DFT results

CdZn2BeS4 (P-42m) was studied in hybrid DFT (HSE06) (remark: doubtful: it includes the strain energy of another functional's geometry), where its formation energy referenced to the P-43m phases of BeCd3S4 and BeZn3S4 equals 16.95 meV atom⁻¹.